formula; symmetry; system; expt.; theory; remark; result
Ca2LiSiN3; No. 14; -; -; DFT (r2SCAN); without LO-TO splitting; highest-frequency Γ mode without LO–TO splitting 935 cm-1
CuC3NH4I; P-1; S on N's site; -; r²SCAN+rVV10 with HSE06 band edges; -; "E(0/−1) - E_VBM 1.94 eV; E_CBM - E(0/−1) 0.09 eV"
potassium strontium iridium hydride (KSr2IrH8); No. 164; -; -; DFT (r2SCAN); -; "abs(C_Q) for Sr 8.47 MHz; highest-frequency Sr NQR line 1.41 MHz"
HfInSbO6; No. 163; -; -; DFT (r2SCAN); -; conduction-band effective mass 0.34 m_0
CsCl-type TlI; No. 221; -; TlI (Cmcm): band gap 2.8 eV; rev-vdW-DF2; -; theoretical minimum direct band gap 1.96 eV
strontium gold oxide (Sr6Au2O); No. 14; -; -; DFT (r2SCAN); -; density of states at the Fermi level 0.64 per eV per atom
As2OS2; P-1; -; -; r²SCAN+rVV10; -; "first-neighbor distance r(As–O) 1.82 angstrom; first-neighbor distance r(As–S) 2.26 angstrom"
calcium zinc phosphide (CaZn2P2); No. 164; -; -; OFR2; -; theoretical E_gap 0.94 eV
beta-Nb2C; No. 162; (10-10) slab, 15.6 Å thick film; -; hybrid DFT (HSE06); -; DOS near E_F (about ±0.2 eV) 0.358 states/eV per atom
lithium gadolinium phosphide (Li3GdP2); No. 164; -; -; DFT (r2SCAN); -; "rms vibrational amplitude of lithium along a single axis at T = 0 K 0.089 angstrom; rms vibrational amplitude of gadolinium along a single axis at T = 0 K 0.034 angstrom; rms vibrational amplitude of phosphorus along a single axis at T = 0 K 0.051 angstrom"
Ba2Bi3; Immm; +1% biaxial strain in the (001) plane; -; DFT (r2SCAN); without LO-TO splitting; highest-frequency Γ mode without LO–TO splitting 101 cm-1
melt-quenched amorphous Zr33.33O66.67; -; Se_O center, avg. over sites; -; DFT (r2SCAN); "the same calculation in HSE06 failed its lab check; a learned potential made the glass"; "E(+2/+1) - E_VBM 1.89 eV; E(+1/0) - E_VBM 1.23 eV; E(0/−1) - E_VBM 3.71 eV; E(+2/0) - E_VBM 1.56 eV"
hafnium palladium zinc germanide (Hf2PdZnGe2); No. 26; -; -; DFT (r2SCAN); -; "Re(ε) at 633 nm 5.5; imaginary part of the dielectric function at 633 nm 23"
CuAg2GeTe4; No. 82; -; -; r²SCAN+rVV10; -; "absorption cross section per unit volume of a small sphere in water from 400 to 700 nm 11 μm²/μm³; absorption cross section per unit volume of a small sphere in water from 700 to 1350 nm 11 μm²/μm³"
lanthanum palladium antimonide (LaPd2Sb); No. 225; -; -; hybrid DFT (HSE06); -; theoretical E_gap 0.00 eV
ordered Hf0.5Zr0.5O2; No. 7; Sr_Hf-Ga_Hf associate, ordered alloy; -; hybrid DFT (HSE06); -; pairing energy for E_F at midgap (positive if bound) 0.06 eV
Rb₂CuTaSe₄; Fddd, no. 70; substitutional dysprosium on the copper site; -; hybrid DFT (HSE06); 4f levels left out; "E(+2/+1) - E_VBM 0.24 eV; E_CBM - E(+2/+1) 2.66 eV; E(+1/0) - E_VBM 1.19 eV; E_CBM - E(+1/0) 1.71 eV; E(0/−1) - E_VBM 2.56 eV; E_CBM - E(0/−1) 0.35 eV"
S2I2O11; No. 14; V_O center, position 4e, fractional coordinates 0.08, 0.67, 0.68, with the crystal's decomposition phases as atomic reservoirs; -; r²SCAN+rVV10 with HSE06 band edges; further charges may be stable; formation energy with the Fermi level at midgap 0.53 eV
SnHfS3Te; No. 156; -; -; hybrid DFT (HSE06); -; theoretical E_gap 0.00 eV
B2 NiTi; No. 221; -; "Young's modulus 83 GPa (austenite, approximate), Poisson's ratio 0.33 (austenite, typical value for wire), C11 180 GPa (B2), C12 150 GPa (B2); NiTi (phase not stated): shear modulus 27 GPa (parent (austenite) phase)"; DFT (r2SCAN); -; "effective isotropic shear modulus μ 34.5 GPa; E_iso 97.1 GPa; ν_iso 0.407; elastic stiffness c11 204 GPa; elastic stiffness c12 160 GPa; elastic stiffness c13 160 GPa"
ScZr2Ru; Immm; -; -; DFT (r2SCAN); -; "number of electrons in occupied 3d states per Sc atom 1.7; occupied Sc 3d band center relative to the Fermi level -1.62 eV; number of electrons in occupied 4d states per Zr atom 3.1; occupied Zr 4d band center relative to the Fermi level -1.86 eV; number of electrons in occupied 4d states per Ru atom 7.4; occupied Ru 4d band center relative to the Fermi level -2.53 eV"
intermetallic NbRu4Sn3; No. 139; -; -; DFT (r2SCAN); -; "worst-axis resistivity scaling figure of merit ρ_0 × λ 58.6 ×10⁻¹⁶ Ω m²; degree of spin polarization of the current 44 %"
zirconium sulfide (ZrS); No. 109; -; -; DFT (r2SCAN); -; "elastic constant C11 273 GPa; elastic constant C12 94.7 GPa; elastic constant C13 87.2 GPa; elastic constant C33 246 GPa; elastic constant C44 93.1 GPa; elastic constant C66 136 GPa"
bixbyite-type Tm2S3; -; -; -; DFT (r2SCAN); -; "electron DOS effective mass 0.57 m_0; conduction band effective density of states N_c at room temperature 1.1e+19 per cm³; splitting between the lowest and second-lowest conduction bands 0.55 eV; hole effective mass m_p* 1.5 m_0; m_dh* 3.2 m_0; effective density of states in the valence band at room temperature 1.4e+20 per cm³"